First-principles data

At the r²SCAN+U level, β-cobalt pyroarsenate shows a volume of the unit cell of 262.9 Å³ and a number of formula units Z of 2.
At the GGA-PBEsol level, Pb2SnSe2S [Fmm2] shows a conventional cell volume (Z = 4) of 644.3 Å³.
According to MACE-MPA-0 (machine-learned potential), RuO2 [P42/mnm] has a conventional cell volume of 65.84 Å³ and a number of atoms in the cell of 6.
At the HSE level, Al₂V₂O₇ [C2/c] shows a unit-cell volume (Z = 4) of 502.0 Å³.
According to r²SCAN+rVV10, Ag₂CdI₂Br₂ [Pmn2₁] has a cell volume V of 472.4 Å³ and a number of atoms in the cell of 14.
According to HSE, MgPd₃O₄ [Pm3̄n] has a volume of the unit cell (Z = 2) of 181.8 Å³ and a volume per atom of 11.36 Å³.
At the r²SCAN+rVV10 level, C₁₂H₂₄Br₂CaN₆O₇ [C2] shows a unit cell volume (Z = 2) of 1029 Å³.
According to DFT-LDA, EuGe2-type barium disilicide has a volume of the unit cell (Z = 1) of 71.78 Å³.